Calculated properties

C15H13N3 [P-1] by r2SCAN with spin–orbit coupling -> valence-band spin splitting 0.00 meV, linear spin-splitting coefficient for holes 0.00 eV Å, conduction-band spin splitting 0.00 meV, k-linear conduction-band spin-splitting coefficient 0.00 eV Å
ordered Sr0.5Ca0.5CrO4 [#119] by DFT-PBEsol (remark: doubtful) -> harmonic mean of the directional hole effective masses 4.930 m_0
Pd15Sn4Sb [#123] by DFT (r2SCAN) -> mean Bader basin volume V_Bader of Pd 16.1 Å³, mean Bader basin volume V_Bader of Sn 15.6 Å³, mean Bader basin volume V_Bader of Sb 17.0 Å³
Y3GaO [#63] by DFT (r2SCAN) -> a-axis length 3.673 angstrom, unit cell dimension b 12.28 angstrom, c-axis lattice parameter 9.379 angstrom, ρ_calc 5.534 g/cc, average nearest-neighbor distance 2.554 angstrom, mean separation ⟨d⟩ between yttrium and its 2 closest neighbors 2.452 angstrom
L12 TaRh3 by DFT (r2SCAN) -> plasma frequency 5.70 eV, root-mean-square Fermi velocity 6.23 ×10⁵ m/s, electrical resistivity times electron MFP 9.97 ×10⁻¹⁶ Ω m²
Cs2Te2 [Pbam], electrons by HSE06 with spin–orbit coupling -> maximum PF/τ at 300 K 9.2 ×10¹⁰ W/(m K² s), maximum PF/τ at 600 K 18 ×10¹⁰ W/(m K² s), maximum PF/τ at 900 K 25 ×10¹⁰ W/(m K² s)
HfSn2S6 [#162] by rVV10 -> cell volume per atom 23.7 Å³/atom
GaBi [#129] by r2SCAN+rVV10 -> calculated single-layer band gap 0.00 eV
Sr2Rh3Sn5 [#72] by DFT (r2SCAN) -> density of states at the Fermi energy including spin-orbit interaction 0.59 per eV per atom
Ba2Y2O5 [C2/m], at 600 K by DFT (r2SCAN) -> κL along a 2.5 W/(m K), lattice contribution to the b-axis thermal conductivity 2.7 W/(m K), lattice thermal conductivity κl in the c direction 2.0 W/(m K)
Ca2LuRuO6 [P21/c] by DFT (r2SCAN) -> RMS atomic displacement (Ca, a axis, 298 K) 0.084 angstrom, b-axis RMS displacement of Ca at 298 K 0.079 angstrom, rms vibrational amplitude of calcium in the c direction at 298 K 0.089 angstrom, RMS atomic displacement (Lu, a axis, 298 K) 0.063 angstrom, b-axis RMS displacement of Lu at 298 K 0.061 angstrom, rms vibrational amplitude of lutetium in the c direction at 298 K 0.064 angstrom
ZrMoGe [#62] by DFT (r2SCAN) -> cell volume per atom 17.5 Å³/atom
GaBN2 [#156], +2% biaxial strain in the (0001) plane by DFT-PBEsol -> harmonic mean of the directional hole effective masses 0.691 m_0, strain-induced change in total energy 10.52 meV atom⁻¹, average in-plane normal stress (+ tensile, − compressive) 9.716 GPa
NiCoMnF6 [#102], at 300 K by r2SCAN+U -> grain-interior phonon thermal conductivity parallel to a at 100 nm grain size 5.3 W/(m K), phonon thermal conductivity in the b direction inside one 100 nm grain 5.3 W/(m K), phonon thermal conductivity in the c direction inside one 100 nm grain 7.0 W/(m K)
ZrCo4B4 [#86] by DFT (r2SCAN) -> ρλ along the worst axis 67.5 ×10⁻¹⁶ Ω m²
Ca2LaAg9 [#166] by DFT (r2SCAN) -> ρλ along the worst axis 19.6 ×10⁻¹⁶ Ω m²
VNi3Ir [#8] by r2SCAN with spin–orbit coupling -> magnetic anisotropy energy density 1.54 MJ/m³, E_MCA 0.19 meV per magnetic atom, magnetocrystalline anisotropy field μ₀H_A 13 T, κ (magnetic hardness) 4.53, upper bound on (BH)_max 19 kJ/m³, spin magnetization 0.31 T
CeAgPO [#166] by hybrid DFT (HSE06) -> calculated smallest direct gap 1.11 eV
cubic AgCl(100)/orthorhombic BaZnF4(010) interface by r2SCAN+rVV10 -> W_sep 0.425 J/m², closest atomic contact across the interface 2.44 angstrom, interfacial dipole 0.451 eV
ordered Na1.5Li1.5InF6 [#230] by DFT (r2SCAN) -> E_above_hull 0.0 meV atom⁻¹, cohesion energy 4.17 eV atom⁻¹, ρ_calc 3.64 g/cc
La2Y2Au3 [#199] by DFT (r2SCAN) -> density of states at the Fermi energy including spin-orbit interaction 1.09 per eV per atom
C4H12AgNSe5 [Cc] by r2SCAN+rVV10 -> energy separation between the two highest valence bands 0.31 eV
Cu2SnSiS4 [I-42m], on the lattice of Cu2CoSiS4 by DFT (r2SCAN) -> near-Fermi-level density of states (DOS, window half-width ≈ 0.2 eV) 0.090 states/eV per atom
Fe2AlGe [#123] by DFT (r2SCAN) -> Ge-site Vzz 2.23 ×10²¹ V/m², quadrupole asymmetry parameter for germanium 0.00, magnitude of CQ(Ge) 10.6 MHz, frequency of the uppermost Ge NQR line 1.76 MHz
Cs3Sn2I7 [#139] by r2SCAN+rVV10 -> cell volume per atom 49.2 Å³/atom
Th3P4-type La3S4 by optB88-vdW -> c33 122 GPa, c44 31.1 GPa, c66 31.1 GPa
ordered Ga0.5Al1.5O3 [#164] by DFT (r2SCAN) -> ρ_calc 4.41 g/cc, energy above the convex hull of competing phases 278 meV atom⁻¹, cohesion energy 5.79 eV atom⁻¹
BaNiF5 [#19], at 600 K by r2SCAN+U -> force from third-order IFCs as % of that from second-order IFCs at classical thermal displacements 27, 100 × τ_4ph⁻¹/τ_total⁻¹ for heat-carrying modes 15, percentage contribution of tunneling to thermal conductivity 40
PaFe3B [#221] by DFT (r2SCAN) -> C_abs/V of a small sphere in water (400–700 nm) 7.7 μm²/μm³, C_abs/V of a small sphere in water (700–1350 nm) 3.2 μm²/μm³
Ir2Zn [#8] by DFT (r2SCAN) -> dNN(Ir–Zn) 2.62 angstrom, minimum Ir–Ir interatomic distance 2.65 angstrom
K2SnSe3 [#2], at 300 K by r2SCAN+rVV10 -> grain-interior phonon thermal conductivity parallel to a at 100 nm grain size 0.53 W/(m K), phonon thermal conductivity in the b direction inside one 100 nm grain 0.51 W/(m K), phonon thermal conductivity in the c direction inside one 100 nm grain 0.58 W/(m K)
ZnGa4Al4 [#139] by DFT (r2SCAN) (remark: metallic, and in good metals electrons carry most of the heat) -> bulk/shear modulus ratio 5.08, longitudinal sound velocity 4.29 km s⁻¹, shear-wave speed cs 1.69 km s⁻¹, mean acoustic wave velocity 1.92 km s⁻¹, Debye temp. 225 K, minimum lattice thermal conductivity 0.66 W/(m K)